Simulation summary

K2BaMo2O8 (R-3m) by DFT (r2SCAN) => unit cell volume (hexagonal axes) 667.5 Å³, number of atoms in the cell 39
BiF3 (Fm-3m) by r2SCAN+rVV10 => unit-cell volume 183.8 Å³, number of atoms in the cell 16, volume per atom 11.49 Å³
Ni3Pt6Co2Fe (C2/m) by EAM (force field) => cell volume V 305.6 Å³, number of atoms in the cell 24
Pt2Si3 (P6_3/mmc) by rev-vdW-DF2 => unit cell volume 162.3 Å³, number of formula units Z 2
YLiS2 (I4_1/amd) by r2SCAN+D3(BJ)-ATM => conventional cell volume (16 atoms) 324.3 Å³, volume per atom 20.27 Å³
Ti3ZrSi4 (Pmmm) by PET-OMAD-S (machine-learned potential) => unit cell volume 119.9 Å³, number of formula units Z 1
β-SeCl4 by DFT (PBE) (remark: it relaxed far from the starting structure) => cell volume 2907 Å³, number of atoms in the cell 80
AgTe2 (P21/c) by r2SCAN+rVV10 => unit cell volume 331.3 Å³, number of atoms in the cell 12, volume per atom 27.61 Å³
Bi3PdPt2Lu3 (Imm2) by DFT (PBE) => cell volume (Z = 2) 449.7 Å³, volume per atom 24.98 Å³
LiCu6Ge (P-6m2) by MACE-MPA-0 (machine-learned potential) => unit-cell volume 99.23 Å³, number of formula units Z 1
CaNiSi3 (I4mm) by DFT (r2SCAN) => unit-cell volume (Z = 2) 159.3 Å³
AlGaMnCr3 (P4mm) by PET-OMat-S (machine-learned potential) => volume of the unit cell 74.15 Å³, number of formula units Z 1, volume per atom 12.36 Å³
LaSnO2Br (Fmm2) by DFT (r2SCAN) => unit cell volume (60 atoms) 1196 Å³
Nb5C2 (C2/c) by DFT (r2SCAN) => unit cell volume (Z = 4) 414.4 Å³
SnS (P3m1) by DFT-LDA (remark: doubtful: it relaxed to a cell whose proportions differ from the given one's by over 8%) => unit cell volume (2 atoms) 48.47 Å³
Ga2Al2Y (I4/mmm) by N12 => unit cell volume 191.5 Å³, number of atoms in the cell 10, volume per atom 19.15 Å³